Computed values

Compound, Symmetry, Case, Method, Result
F₄Zr, P2₁/c, at 600 kelvin, DFT-r2SCAN, a-axis lattice thermal conductivity of a single 100 nm grain 2.4 W/m-K; b-axis lattice thermal conductivity of a single 100 nm grain 2.3 W/m-K; phonon thermal conductivity in the c direction inside one 100 nm grain 2.0 W/m-K
Zr2CuGa2, P4/mbm, -, DFT-r2SCAN, "plasma frequency ω_p 2.68 eV; square root of the mean-square Fermi velocity 3.64 ×10⁵ m/s; bulk resistivity × electron mean free path 25.8 ×10⁻¹⁶ Ω m²; ω_p,min 2.24 eV; ω_p,max 3.41 eV; resistivity × MFP along the best axis 15.7 ×10⁻¹⁶ Ω m²"
AgHf₃, Pm3̄n, -, DFT-r2SCAN, V_zz(Hf) 24.3 ×10²¹ V/m²; Hf quadrupolar asymmetry parameter η_Q 0.00; magnitude of the Hf quadrupole coupling constant 1982 MHz; position of the highest-frequency peak in the hafnium NQR spectrum 425 MHz; V_zz(Ag) 0.00 ×10²¹ V/m²
Ba2MgSi2O7, P-421m, "(100) surface, ending in O over Ba", DFT-r2SCAN, occupied surface-state energy relative to the VBM 1.23 eV; average surface stress (f_xx + f_yy)/2 (positive in tension) -0.3 N/m